Within r2SCAN+rVV10, Bi2PbK2 (C2/m) is found to have a N(E_F) with SOC of 0.09 per eV per atom.
Within r2SCAN shifted to the HSE06 gap + spin-orbit coupling, RbFr2At3 (P-3m1) is found to have a zero-frequency electronic refractive index of 1.83, an electronic contribution to the dielectric constant of 3.34, an index of refraction n for 589 nm light of 1.90, a long-wavelength refractive-index anisotropy of 0.006, a birefringence at 589 nm of 0.008 and a constringence of 13.
chalcopyrite AgGaSe2 (I-42d) was studied in r2SCAN, where its barycentre of the filled part of the Se 4p band referenced to the valence band edge E_v equals -2.92 eV.
A neutral tin vacancy (next to 2 Cu and 6 Ni) in SnNiCuAg (R-3m) (32-atom supercell) was studied in PBEsol, where its density of states within about 0.4 eV of the Fermi energy equals 0.439 states/eV per atom.